KCu3WS4 [P2_1, No. 4], compare: mixture; BEEF-vdW against the same mixture relaxed again; reaction energy for formation from competing phases with the BEEF-vdW functional 26 meV/atom